Calculated properties

Crystal	Space group	Theory	Result
CdGaWO5	C2/c, #15	r²SCAN+U	effective density of states for holes at room temperature 9.9e+19 per cm³; separation of the two highest valence bands in the VBM spin channel 0.32 eV; energy spacing ΔE between the α- and β-spin valence-band tops 1.96 eV
Mg6GeO8	Fm-3m, #225	hybrid DFT (HSE06)	calculated electronic band gap 6.23 eV